With r2SCAN's bands fitted to HSE06's (with spin-orbit coupling), we obtain for Li2LaScCd2Sb4 (#164) (temperature: 300, bands: hse06, doping: 20) an E_g used (HSE06+SOC, < 0 for band overlap) of 0.07 eV.